First-principles data

crystal & symmetry & theory & result \\
\hline
MoRuHg & I4mm & HSE12s & volume of the conventional unit cell 98.87 Å³; number of atoms in the cell 6 \\
trigonal Zr4Al2CN & No. 149 & DFT (PBEsol) & volume of the conventional unit cell 396.7 Å³; number of atoms in the cell 24; volume per atom 16.53 Å³ \\
B2 NiGa & Pm-3m & DFT (PBEsol) & cell volume V (2 atoms) 23.75 Å³ \\
rhombohedral CaPd4AuSn2 & No. 166 & r2SCAN meta-GGA & cell volume V (hexagonal axes) 431.5 Å³; number of formula units Z 3 \\
Mg2Cd2Zn2Te5S & C2 & SevenNet-0 (machine-learned potential) & unit-cell volume 752.7 Å³; number of formula units Z 2 \\
GaAlN2 & P3m1 & DFT-LDA & unit cell volume 42.83 Å³; number of atoms in the cell 4 \\
rhombohedral Na2TaNbO6 & No. 146 & SevenNet-l3i5 (machine-learned potential) & cell volume V (hexagonal axes) 372.1 Å³; number of formula units Z 3 \\
beta-tin telluride & - & DFT (PBEsol) & volume of the unit cell 248.2 Å³; number of atoms in the cell 8 \\
orthorhombic PtAgCuNi & No. 47 & DFT (PBE) & unit cell volume (4 atoms) 55.93 Å³ \\
orthorhombic yttrium fluoride & No. 62 & DFT (PBEsol) & unit cell volume (Z = 4) 188.8 Å³; volume per atom 11.80 Å³ \\
tetragonal Ag2AlGaS4 & No. 82 & OFR2 & unit cell volume 335.4 Å³; number of atoms in the cell 16; volume per atom 20.96 Å³ \\
monoclinic MgAgSeSO6 & No. 8 & rMS-RPBEl & volume of the conventional unit cell (Z = 2) 305.9 Å³ \\
tetragonal CoCu4Al2 & No. 107 & r2SCAN meta-GGA & conventional cell volume 176.1 Å³; number of atoms in the cell 14 \\
YCd2Ge2 & P-3m1 & DFT-LDA & cell volume (Z = 1) 109.0 Å³ \\
Ba2Zn5O7 & Pmn21 & r2SCAN meta-GGA & unit-cell volume (56 atoms) 765.0 Å³; volume per atom 13.66 Å³ \\
monoclinic Cd5SnS5Se & No. 8 & DFT (PBEsol) & unit cell volume (Z = 2) 612.4 Å³ \\
ScNbSb2Cl2 & P-6m2 & PBE+D3(BJ) & cell volume 133.1 Å³; number of atoms in the cell 6 \\
trigonal VW3CN3 & No. 156 & r2SCAN meta-GGA & cell volume (Z = 1) 79.09 Å³; volume per atom 9.886 Å³ \\
rock-salt HfC & Fm-3m & r2SCAN meta-GGA & unit cell volume 99.51 Å³; number of atoms in the cell 8 \\
VHfZrNbO8 & I-4 & r2SCAN meta-GGA & volume of the unit cell (Z = 2) 259.0 Å³ \\
cubic sodium tantalate & - & BLYP & volume of the conventional unit cell (5 atoms) 64.25 Å³; volume per atom 12.85 Å³ \\
tetragonal Zr4PdAg & No. 123 & DFT (PBEsol) & conventional cell volume (Z = 1) 120.1 Å³ \\
tetragonal AgGaTe2 (silver gallium telluride) & No. 115 & vdW-DF-cx & unit cell volume (Z = 1) 122.7 Å³ \\
LaCuTe & P-6m2 & r²SCAN+rVV10 & unit cell volume 72.91 Å³; number of formula units Z 1; volume per atom 24.30 Å³ \\
tetragonal Ca3In2O6 & No. 139 & HSE06 hybrid DFT & unit-cell volume (22 atoms) 320.2 Å³ \\
monoclinic In5PAs2Sb2 & No. 12 & HSE06 hybrid DFT & cell volume 490.7 Å³; number of formula units Z 2; volume per atom 24.53 Å³ \\
Ga4TeSeS2 & Fmm2 & DFT (PBEsol) & unit cell volume 721.5 Å³; number of formula units Z 4 \\
Sr3Mg2Ag2Sb4 & P-3m1 & PET-MAD-S 1.6 (machine-learned potential) & unit cell volume (Z = 1) 323.7 Å³ \\
orthorhombic Zr2NbCo2 & No. 71 & HSE06 hybrid DFT & conventional cell volume 166.3 Å³; number of atoms in the cell 10; volume per atom 16.63 Å³ \\
orthorhombic Cs2SnICl3 & No. 39 & r²SCAN+rVV10 & unit cell volume (Z = 4) 1102 Å³ \\
tetragonal CrFePd4 & No. 123 & r2SCAN meta-GGA & volume of the conventional unit cell (Z = 1) 86.10 Å³; volume per atom 14.35 Å³ \\
triclinic AsP3O4F4 & No. 1 & rVV10 & cell volume 192.2 Å³; number of atoms in the cell 12; volume per atom 16.01 Å³ \\